Simulation summary

r²SCAN+rVV10 gives K2SrHfTe4 (P2/m, #10) a unit-cell volume (Z = 1) of 282.1 Å³ and a volume per atom of 35.26 Å³. DFT-HSE06 gives ZnCd4S4Se (P1, #1) a cell volume of 249.5 Å³, a number of formula units Z of 1 and a volume per atom of 24.95 Å³. DFT-r2SCAN predicts that PbO (lead(II) oxide) (P63/mmc, #194) has a unit cell volume (4 atoms) of 71.56 Å³. PET-MAD-S 1.6+D3(BJ) (machine-learned potential) gives Rb4SeS (P4/mmm) a unit cell volume of 240.0 Å³ and a number of formula units Z of 1. r²SCAN+rVV10 predicts that LiBiO2 (Ibam, #72) has a unit cell volume of 456.3 Å³, a number of formula units Z of 8 and a volume per atom of 14.26 Å³. DFT-r2SCAN gives BiScO4 (P2/c, #13) a unit cell volume of 151.6 Å³, a number of formula units Z of 2 and a volume per atom of 12.63 Å³. GFN1-xTB (tight binding) gives SiC (silicon carbide) (I212121, #24) a volume of the unit cell of 185.0 Å³, a number of atoms in the cell of 16 and a volume per atom of 11.56 Å³. SevenNet-0 (machine-learned potential) gives Pb3Ge2Sn (I-4m2, #119) a unit cell volume of 426.1 Å³ and a number of formula units Z of 2. PBE0+SOC predicts that In2SiS (P-4m2, #115) has a unit cell volume (Z = 1) of 108.4 Å³. r²SCAN+U gives Sr5Cr3O12Cl (P63) a volume of the conventional unit cell of 650.2 Å³ and a number of formula units Z of 2. PET-OMat-S (machine-learned potential) gives LaGaAl (Amm2, #38) a unit cell volume of 147.9 Å³ and a number of formula units Z of 2. DFT-r2SCAN gives La2S3 (lanthanum sulfide) (P21/m, #11) a unit-cell volume of 548.8 Å³ and a number of atoms in the cell of 20. GFN1-xTB (tight binding) gives ordered W0.5Mo0.5Se2 (P-6m2, #187) a cell volume (6 atoms) of 116.1 Å³ and a volume per atom of 19.35 Å³. PET-OMat-S (machine-learned potential) predicts that CaPd2As2 (I4/mmm, #139) has a volume of the unit cell (Z = 2) of 194.7 Å³. PW91 predicts that HfSi (P63/mmc) has a unit cell volume (Z = 2) of 80.59 Å³ and a volume per atom of 20.15 Å³. HSE06+D3 predicts that Li2ZnGeTe4 (I-4, #82) has a volume of the unit cell of 445.0 Å³ and a number of formula units Z of 2. PET-MAD-S 1.6 (machine-learned potential) gives Mo2PtRh (P4/mmm, #123) a unit cell volume (4 atoms) of 59.09 Å³. r²SCAN+U gives Ba2NpMoO6 (C2/m, #12) a volume of the conventional unit cell (Z = 2) of 305.0 Å³. DFT-PBEsol gives Li4Al2GaBSe8 (C2, #5) (remark: doubtful: it relaxed to a cell whose proportions differ from the given one's by over 8%) a unit-cell volume of 693.8 Å³ and a number of atoms in the cell of 32. DFT (LDA) predicts that MgCdSi2As4 (I-4) has a unit cell volume of 366.1 Å³, a number of formula units Z of 2 and a volume per atom of 22.88 Å³. SevenNet-l3i5 (machine-learned potential) predicts that MgPtPdSi (F-43m, #216) has a unit cell volume of 240.0 Å³, a number of formula units Z of 4 and a volume per atom of 15.00 Å³. SevenNet-0 (machine-learned potential) predicts that Na3Cl2Br (P-6m2, #187) has a volume of the unit cell of 148.6 Å³, a number of atoms in the cell of 6 and a volume per atom of 24.76 Å³. DFT-r2SCAN predicts that NaPdF6 (R-3) has a conventional cell volume (hexagonal axes) of 326.9 Å³ and a number of formula units Z of 3. DFT-PBEsol predicts that BAl3SbAs3 (P3m1, #156) has a unit-cell volume (8 atoms) of 176.5 Å³.